According to r2SCAN, Rb3K2NpO6 in C2/m has a field gradient Vzz (K) of 3.71 ×10²¹ V/m², a field gradient's asymmetry (K) of 0.09, a quadrupole coupling size (K) of 5.41 MHz, a highest NQR line (K) of 2.71 MHz, a field gradient Vzz (Np) of -4.04 ×10²¹ V/m² and a field gradient's asymmetry (Np) of 0.50.

According to r2SCAN, CuAsF6 in C2/m has a field gradient Vzz (Cu) of 0.80 ×10²¹ V/m², a field gradient's asymmetry (Cu) of 0.14, a quadrupole coupling size (Cu) of 4.25 MHz, a highest NQR line (Cu) of 2.13 MHz, a field gradient Vzz (As) of 0.088 ×10²¹ V/m² and a field gradient's asymmetry (As) of 0.75.

At the r2SCAN level, ErNiP in No. 194 shows a field gradient Vzz (Ni) of 5.23 ×10²¹ V/m², a field gradient's asymmetry (Ni) of 0.00, a quadrupole coupling size (Ni) of 20.5 MHz, a highest NQR line (Ni) of 10.2 MHz, a field gradient Vzz (P) of -0.26 ×10²¹ V/m² and a field gradient's asymmetry (P) of 0.00.

At the r2SCAN level, ScWSi in Pnma shows a field gradient Vzz (Si) of -1.84 ×10²¹ V/m² and a field gradient's asymmetry (Si) of 0.39.

At the r2SCAN+rVV10 level, SrCaAsI in No. 160 shows a field gradient Vzz (I) of 1.10 ×10²¹ V/m², a field gradient's asymmetry (I) of 0.00, a quadrupole coupling size (I) of 18.2 MHz and a highest NQR line (I) of 5.47 MHz.

At the r2SCAN level, SrZn<sub>2</sub>Si<sub>2</sub> in No. 129 shows a field gradient Vzz (Sr) of 2.31 ×10²¹ V/m², a field gradient's asymmetry (Sr) of 0.00, a quadrupole coupling size (Sr) of 17.1 MHz and a highest NQR line (Sr) of 2.84 MHz.

According to r2SCAN, ZrGa in No. 141 has a field gradient Vzz (Zr) of -1.95 ×10²¹ V/m², a field gradient's asymmetry (Zr) of 0.22, a quadrupole coupling size (Zr) of 8.29 MHz, a highest NQR line (Zr) of 2.46 MHz, a field gradient Vzz (Ga) of 2.60 ×10²¹ V/m² and a field gradient's asymmetry (Ga) of 0.89.

At the r2SCAN level, Hf<sub>2</sub>Pd<sub>9</sub>Al in No. 123 shows a field gradient Vzz (Hf) of 0.31 ×10²¹ V/m², a field gradient's asymmetry (Hf) of 0.00, a quadrupole coupling size (Hf) of 25.4 MHz, a highest NQR line (Hf) of 5.43 MHz and a field gradient Vzz (Al) of -0.03 ×10²¹ V/m².

At the r2SCAN level, AgGeTeO6 in C2/c shows a field gradient Vzz (Ag) of -13.6 ×10²¹ V/m², a field gradient's asymmetry (Ag) of 0.23, a field gradient Vzz (Ge) of 4.20 ×10²¹ V/m², a field gradient's asymmetry (Ge) of 0.25, a quadrupole coupling size (Ge) of 19.9 MHz and a highest NQR line (Ge) of 3.30 MHz.

At the r2SCAN+rVV10 level, PbPdBr5 in C2/c shows a field gradient Vzz (Pb) of 19.6 ×10²¹ V/m² and a field gradient's asymmetry (Pb) of 0.52.

According to r2SCAN, Li<sub>2</sub>PdPtH<sub>6</sub> in No. 148 has a field gradient Vzz (Li) of 0.00 ×10²¹ V/m², a field gradient Vzz (Pd) of 0.00 ×10²¹ V/m², a field gradient Vzz (H) of 1.18 ×10²¹ V/m², a field gradient's asymmetry (H) of 0.01, a quadrupole coupling size (H) of 0.082 MHz and a highest NQR line (H) of 0.062 MHz.

At the r2SCAN+rVV10 level, CrMoS<sub>4</sub> in No. 187 shows a field gradient Vzz (Cr) of -5.18 ×10²¹ V/m², a field gradient's asymmetry (Cr) of 0.75, a quadrupole coupling size (Cr) of 18.8 MHz, a highest NQR line (Cr) of 10.2 MHz, a field gradient Vzz (Mo) of -7.46 ×10²¹ V/m² and a field gradient's asymmetry (Mo) of 0.04.

According to r2SCAN, Ti<sub>5</sub>NiSb<sub>2</sub> in No. 140 has a field gradient Vzz (Ni) of 2.17 ×10²¹ V/m², a field gradient's asymmetry (Ni) of 0.00, a quadrupole coupling size (Ni) of 8.51 MHz, a highest NQR line (Ni) of 4.25 MHz, a field gradient Vzz (Sb) of 12.7 ×10²¹ V/m² and a field gradient's asymmetry (Sb) of 0.82.

At the r2SCAN+rVV10 level, SnSbTeSe2 in P21/m shows a field gradient Vzz (Te) of 9.91 ×10²¹ V/m² and a field gradient's asymmetry (Te) of 0.59.

According to r2SCAN, La2ScPd2 in P4/mbm has a field gradient Vzz (La) of -6.30 ×10²¹ V/m², a field gradient's asymmetry (La) of 0.50, a quadrupole coupling size (La) of 31.4 MHz, a highest NQR line (La) of 6.55 MHz, a field gradient Vzz (Sc) of 1.05 ×10²¹ V/m² and a field gradient's asymmetry (Sc) of 0.00.

According to r2SCAN+rVV10, LaPI in No. 12 has a field gradient Vzz (La) of 5.73 ×10²¹ V/m², a field gradient's asymmetry (La) of 0.23, a quadrupole coupling size (La) of 28.6 MHz, a highest NQR line (La) of 6.08 MHz, a field gradient Vzz (P) of 10.2 ×10²¹ V/m² and a field gradient's asymmetry (P) of 0.25.

At the r2SCAN+rVV10 level, RaTe<sub>2</sub> in No. 140 shows a field gradient Vzz (Ra) of -1.98 ×10²¹ V/m², a field gradient's asymmetry (Ra) of 0.00, a field gradient Vzz (Te) of 78.3 ×10²¹ V/m² and a field gradient's asymmetry (Te) of 0.03.

At the r2SCAN level, WCr2Pt8 in Immm shows a field gradient Vzz (W) of 3.67 ×10²¹ V/m², a field gradient Vzz (Cr) of -0.77 ×10²¹ V/m², a quadrupole coupling size (Cr) of 2.79 MHz and a highest NQR line (Cr) of 1.57 MHz.

According to r2SCAN+rVV10, cesium strontium bromide in No. 62 has a field gradient Vzz (Cs) of 2.24 ×10²¹ V/m², a field gradient's asymmetry (Cs) of 0.84, a quadrupole coupling size (Cs) of 0.186 MHz, a highest NQR line (Cs) of 0.037 MHz, a field gradient Vzz (Sr) of 0.55 ×10²¹ V/m² and a field gradient's asymmetry (Sr) of 0.81.

According to r2SCAN, Fe<sub>17</sub>Ni<sub>12</sub> in No. 217 has a field gradient Vzz (Ni) of -1.39 ×10²¹ V/m², a field gradient's asymmetry (Ni) of 0.16, a quadrupole coupling size (Ni) of 5.43 MHz and a highest NQR line (Ni) of 2.73 MHz.

According to r2SCAN, TlCuHfS<sub>3</sub> in No. 63 has a field gradient Vzz (Hf) of 7.43 ×10²¹ V/m², a field gradient's asymmetry (Hf) of 0.07, a quadrupole coupling size (Hf) of 606 MHz and a highest NQR line (Hf) of 130 MHz.

According to r2SCAN, Fe<sub>3</sub>Rh<sub>2</sub>Ir<sub>3</sub> in No. 47 has a field gradient Vzz (Rh) of 2.18 ×10²¹ V/m² and a field gradient's asymmetry (Rh) of 0.76.

At the r2SCAN level, CaRhIn5 in P4/mmm shows a field gradient Vzz (Ca) of 0.24 ×10²¹ V/m², a field gradient's asymmetry (Ca) of 0.00, a quadrupole coupling size (Ca) of 0.236 MHz, a highest NQR line (Ca) of 0.051 MHz, a field gradient Vzz (Rh) of -0.69 ×10²¹ V/m² and a field gradient's asymmetry (Rh) of 0.00.

According to r2SCAN, Fe<sub>5</sub>B<sub>2</sub> in No. 65 has a field gradient Vzz (B) of 0.33 ×10²¹ V/m², a field gradient's asymmetry (B) of 0.65, a quadrupole coupling size (B) of 0.320 MHz and a highest NQR line (B) of 0.171 MHz.